We ran RPBE on a B2 ZrCo(110) slab and found that its RPBE-calculated adsorption energy E_ads for OH is -1.62 eV.